Simulation summary

Formula  Space group  Functional  Remark  Result
Ti2Ta5  R-3m, No. 166  EAM (force field)  -  cell volume (hexagonal axes) 375.7 Å³; number of formula units Z 3
RuCo  P2/m, No. 10  AM05  doubtful  cell volume V (Z = 3) 70.28 Å³
ScCu4Ga  F-43m  HSE06 hybrid DFT  -  unit cell volume 335.1 Å³; number of formula units Z 4; volume per atom 13.96 Å³
anti-Ruddlesden–Popper Ca4As2O  -  r2SCAN+rVV10  -  unit-cell volume (14 atoms) 313.2 Å³; volume per atom 22.37 Å³
Te (tellurium)  C2/m, No. 12  PET-OMat-S (machine-learned potential)  doubtful: it relaxed to a cell whose proportions differ from the given one's by over 8%  unit cell volume 201.5 Å³; number of atoms in the cell 6
ZnSn2O3  P4/nmm, No. 129  rev-vdW-DF2  -  volume of the conventional unit cell 207.7 Å³; number of formula units Z 2
MnAs2O7  C2  r2SCAN meta-GGA  -  unit cell volume (Z = 2) 231.8 Å³
Mg4AgGa5  P4/mmm, No. 123  DFT (PBEsol)  -  cell volume (Z = 1) 179.9 Å³
Th2Rh3Ge  P6_3/mmc, No. 194  r2SCAN meta-GGA  -  volume of the conventional unit cell 224.9 Å³; number of atoms in the cell 12
TlSe-type InGaTe2  I4/mcm, No. 140  optB86b-vdW  -  unit cell volume (16 atoms) 475.5 Å³; volume per atom 29.72 Å³
V2NiH6  Immm  r2SCAN meta-GGA  -  conventional cell volume 113.6 Å³; number of formula units Z 2
V6PtZn  Pm-3, No. 200  r2SCAN meta-GGA  -  volume of the unit cell 107.8 Å³; number of formula units Z 1
Sc3Ru2Zn4  C2/m, No. 12  SG4  -  unit cell volume 293.8 Å³; number of atoms in the cell 18
HfSn3Ge2Si2O16  P1, No. 1  MACE-MPA-0 (machine-learned potential)  -  volume of the conventional unit cell 451.0 Å³; number of atoms in the cell 24
Ag3Au3O4  R-3m, No. 166  MACE-MPA-0 (machine-learned potential)  -  cell volume V (hexagonal axes, Z = 3) 524.2 Å³
CsSnBrCl2  P4/mbm  r2SCAN+rVV10  -  volume of the unit cell 344.8 Å³; number of formula units Z 2
PtB (platinum monoboride)  I4/mmm, No. 139  BLYP  -  volume of the unit cell (Z = 4) 115.6 Å³
DyMn6GaGe5  P-6m2, No. 187  r2SCAN meta-GGA  -  conventional cell volume (13 atoms) 198.4 Å³
SrYPd2  P4/mmm  r2SCAN meta-GGA  -  unit cell volume 94.12 Å³; number of formula units Z 1
W2Cu5Pt7Au2  I-42m, No. 121  EAM (force field)  -  volume of the conventional unit cell 458.7 Å³; number of atoms in the cell 32
Y3ZnAl2  P4/mmm, No. 123  PET-OMat-S (machine-learned potential)  -  unit cell volume (6 atoms) 139.4 Å³
RbNiZrF7  Amm2, No. 38  r2SCAN+U  -  cell volume V (20 atoms) 293.8 Å³
LiLaAg2P2  P-3m1, No. 164  MACE-MPA-0 (machine-learned potential)  -  volume of the conventional unit cell (Z = 1) 113.7 Å³
antifluorite Mg2Ge  Fm-3m  DFT (PBEsol)  -  cell volume V (12 atoms) 257.8 Å³
WMoB  P3m1, No. 156  PET-OMat-S (machine-learned potential)  -  volume of the unit cell (Z = 1) 38.96 Å³
BeB2O4  Pna2_1, No. 33  r2SCAN meta-GGA  -  conventional cell volume (Z = 4) 196.3 Å³
CaTaNO2  Imma, No. 74  HSE06 hybrid DFT  -  volume of the conventional unit cell (Z = 4) 255.7 Å³
W3Re  P2/m, No. 10  DFT (PBE)  -  volume of the conventional unit cell (4 atoms) 63.40 Å³; volume per atom 15.85 Å³
ScInGa2N4  Cm, No. 8  DFT (PBEsol)  -  unit cell volume 171.7 Å³; number of atoms in the cell 16
Cd3ZnTe3Se  Amm2, No. 38  DFT (PBEsol)  -  unit-cell volume 497.0 Å³; number of atoms in the cell 16
RuB2  Pmmn  r2SCAN meta-GGA  -  conventional cell volume 53.76 Å³; number of formula units Z 2
CuAl5  C2/m, No. 12  optPBE-vdW  -  cell volume 189.9 Å³; number of atoms in the cell 12